the Bethe-Salpeter equation (on r2SCAN's bands) predicts that orthorhombic MoO₃ (Pmc2₁) (gap: G0W0) has a BSE binding energy of the lowest singlet exciton of 0.443 eV, a splitting between the lowest singlet and the lowest bright exciton of 0.000 meV, an energy difference ΔE between the first non-dark singlet state and the lowest singlet state of 0.000 meV, a total oscillator strength per unit volume of the lowest-energy bright exciton of 0.11 per nm³ and an oscillator strength f of the lowest-energy bright exciton, maximized over light polarization of 0.3 per nm³. rSCAN gives orthorhombic Sr₂Y₂Cu₂SeSTe₄ (Amm2) (remark: doubtful: it includes the strain energy of another functional's geometry) an energy of mixing ΔE_mix (reference states: SrYCuSeTe₂ and SrYCuSTe₂, both in space group Cmcm) of 0.544 meV atom⁻¹.